Simulation summary

With r2SCAN, we obtain for Co2TiY (P4/mmm, #123) an imaginary part of the interband dielectric function at 3 eV of 19 and an imaginary part of the interband dielectric function at 5 eV of 8.5.
Calculations on AuMg2Sr2 (C2/c, #15) with r2SCAN yield an imaginary part of the interband dielectric function at 3 eV of 4.5 and an imaginary part of the interband dielectric function at 5 eV of 3.1.
Calculations on MoNbB2 (Pmc21, #26) with r2SCAN yield an imaginary part of the interband dielectric function at 0.5 eV of 77, an imaginary part of the interband dielectric function at 0.75 eV of 60, an imaginary part of the interband dielectric function at 1 eV of 32, an imaginary part of the interband dielectric function at 1.25 eV of 27, an imaginary part of the interband dielectric function at 1.5 eV of 22 and an imaginary part of the interband dielectric function at 2 eV of 19.
Calculations on Al2Nb (Cmmm, #65) with r2SCAN yield an imaginary part of the interband dielectric function at 0.5 eV of 18, an imaginary part of the interband dielectric function at 0.75 eV of 22, an imaginary part of the interband dielectric function at 1 eV of 28, an imaginary part of the interband dielectric function at 1.25 eV of 36, an imaginary part of the interband dielectric function at 1.5 eV of 27 and an imaginary part of the interband dielectric function at 2 eV of 16.
With r2SCAN, we obtain for Rh8MgLa3 (R3m, #160) an imaginary part of the interband dielectric function at 0.5 eV of 75, an imaginary part of the interband dielectric function at 0.75 eV of 67, an imaginary part of the interband dielectric function at 1 eV of 65, an imaginary part of the interband dielectric function at 1.25 eV of 43, an imaginary part of the interband dielectric function at 1.5 eV of 35 and an imaginary part of the interband dielectric function at 2 eV of 22.
Calculations on Al2Cu4MgSc (P4/mmm, #123) with r2SCAN yield an imaginary part of the interband dielectric function at 3 eV of 11 and an imaginary part of the interband dielectric function at 5 eV of 7.4.
With r2SCAN, we obtain for MoAl6 (Cmcm) an imaginary part of the interband dielectric function at 3 eV of 31 and an imaginary part of the interband dielectric function at 5 eV of 11.
With r2SCAN, we obtain for Ac2PtZn3 (Pmm2) an imaginary part of the interband dielectric function at 3 eV of 6.9 and an imaginary part of the interband dielectric function at 5 eV of 4.5.
With r2SCAN, we obtain for ZnMnSc2C (P4/mmm, #123) an imaginary part of the interband dielectric function at 3 eV of 11 and an imaginary part of the interband dielectric function at 5 eV of 7.0.
With r2SCAN, we obtain for V6AlSb (Pm-3) an imaginary part of the interband dielectric function at 3 eV of 19 and an imaginary part of the interband dielectric function at 5 eV of 8.7.
With r2SCAN, we obtain for GaRh5Ca2Ge2 (P4/mbm, #127) an imaginary part of the interband dielectric function at 3 eV of 10 and an imaginary part of the interband dielectric function at 5 eV of 9.0.
Calculations on Al5Ag6 (Cm, #8) with r2SCAN yield an imaginary part of the interband dielectric function at 3 eV of 9.5 and an imaginary part of the interband dielectric function at 5 eV of 3.2.